Calculated properties

With HSE06, we obtain for BiSb$_3$O$_8$ [C2, #5] a calculated E$_g$^dir of 3.890 eV. With HSE06, we obtain for CuAuK$_2$Te$_2$ [C2/m, #12] a calculated E$_g$^dir of 2.302 eV. With PBEsol+D3(BJ), we obtain for Al$_4$As$_3$Sb [P3m1, #156] (on the lattice of Ga4As3Sb) a calculated E$_g$^dir of 0.626 eV. With M11, we obtain for molybdenum dinitride [P$\bar{6}$m2, #187] (+2.25% biaxial strain in the (0001) plane) a calculated E$_g$^dir of 5.433 eV. With HSE06, we obtain for GaSc$_3$N$_4$ [Cmmm, #65] (-0.5% biaxial strain in the (010) plane) a calculated E$_g$^dir of 1.578 eV. With HSEsol, we obtain for AlIn$_2$NP$_2$ [Imm2, #44] a calculated E$_g$^dir of 0.657 eV and a hole effective mass (harmonic mean over directions) of 0.209 mₑ. With DD-r2SCANH, we obtain for In$_2$Se$_5$ [I4/m, #87] a calculated E$_g$^dir of 2.251 eV. Calculations on HfCu$_2$MgTe$_4$ [I$\bar{4}$2m, #121] with r2SCAN+rVV10 yield a calculated E$_g$^dir of 1.125 eV. Calculations on Zr2Pt2GeSi [R3m] with HSEsol yield a calculated E$_g$^dir of 2.097 eV. With HSE06+D3, we obtain for a sheet of TiBr2 [C2/m] (1 layer) a calculated E$_g$^dir of 0.759 eV. Calculations on ZnTl$_2$F$_4$ [I4/mmm, #139] (-1% biaxial strain in the (001) plane) with HSE06 yield a calculated E$_g$^dir of 4.854 eV, an optical transition energy (median) of 8.749 eV, an elastic strain energy of 1.036 meV/atom and an average in-plane normal stress (+ tensile, − compressive) of -0.763 GPa. With HISS, we obtain for AlGa$_5$N$_6$ [Cmmm, #65] (+2% biaxial strain in the (001) plane) a calculated E$_g$^dir of 2.850 eV.